[DD-RSH-CAM] diopside (MgCaSi₂O₆) (space group C2/c), V_Mg center: (2+/1+) double donor level above the valence band = 2.29 eV, (2+/1+) double donor level below the conduction band = 6.95 eV, (1−/2−) double acceptor level above the valence band = 3.40 eV, (1−/2−) double acceptor level below the conduction band = 5.84 eV
[r2SCAN with HSE06 band edges] Ruddlesden-Popper ZrBa₂O₄ (space group I4/mmm), V_O center, 4e site (0, 0, 0.16) (remark: further charges may be stable): (2+/1+) double donor level above the valence band = 2.94 eV, (2+/1+) double donor level below the conduction band = 1.66 eV, (1+/0) donor level above the valence band = 4.18 eV, (1+/0) donor level below the conduction band = 0.42 eV
[r2SCAN] monoclinic HfO₂ (space group P2₁/c), In_Hf center: (0/1−) acceptor level above the valence band = 0.09 eV
[DD-RSH-CAM] TiZr₃Sr₄O₁₂ (space group P1̄), V_Sr center, lattice site 2i, frac. coords [0.0, 0.48, 0.74] (remark: further charges may be stable): (2+/0) transition level above the valence band = 1.33 eV, (2+/0) transition level below the conduction band = 4.21 eV, (0/2−) transition level above the valence band = 1.87 eV, (0/2−) transition level below the conduction band = 3.67 eV
[HSE06] BN (space group F-43m), C on B's site next to C on B's site (remark: some electrons of C_B–C_B(-4) may be the host's own; C_B–C_B(-4) may not be converged): (0/4−) transition level above the valence band = 5.55 eV, (0/4−) transition level below the conduction band = 0.24 eV
[DD-RSH-CAM] Ti₃O₃N₂ (space group Cm), Nᵢ center: (0/1−) acceptor level above the valence band = 2.00 eV, (0/1−) acceptor level below the conduction band = 1.47 eV
[DD-RSH-CAM] Lu2WO6 (space group P212121), interstitial Lu (remark: further charges may be stable): (3+/2+) triple donor level above the valence band = 4.08 eV, (3+/2+) triple donor level below the conduction band = 2.07 eV, (2+/1+) double donor level above the valence band = 4.44 eV, (2+/1+) double donor level below the conduction band = 1.71 eV
[DD-RSH-CAM] beta-Al₂Ca₃N₄, Al_Ca center, 4e site (0, 0.1, 0.25): (1+/0) donor level above the valence band = 3.27 eV, (1+/0) donor level below the conduction band = 1.22 eV, (0/1−) acceptor level above the valence band = 3.68 eV, (0/1−) acceptor level below the conduction band = 0.81 eV
[DD-RSH-CAM] tetragonal LaOF, Co_La center (remark: further charges may be stable): (1+/0) donor level above the valence band = 1.59 eV, (1+/0) donor level below the conduction band = 6.47 eV, (0/1−) acceptor level above the valence band = 4.05 eV, (0/1−) acceptor level below the conduction band = 4.01 eV, (1−/2−) double acceptor level above the valence band = 5.47 eV, (1−/2−) double acceptor level below the conduction band = 2.59 eV
[r2SCAN with HSE06 band edges] orthorhombic Ba₂SiO₄, Al_Si center (remark: further charges may be stable): (0/1−) acceptor level above the valence band = 1.11 eV, (0/1−) acceptor level below the conduction band = 5.31 eV
[HSE06] CaAl2O4 (space group P21/m), interstitial Ca (remark: further charges may be stable): (2+/1+) double donor level above the valence band = 6.04 eV, (2+/1+) double donor level below the conduction band = 0.84 eV, (1+/0) donor level above the valence band = 6.24 eV, (1+/0) donor level below the conduction band = 0.65 eV
[DD-RSH-CAM] ZnCdTe₂ (space group P4̄m2), V_Te center: (2+/0) transition level above the valence band = 0.83 eV, (2+/0) transition level below the conduction band = 1.42 eV, (0/2−) transition level above the valence band = 1.92 eV, (0/2−) transition level below the conduction band = 0.33 eV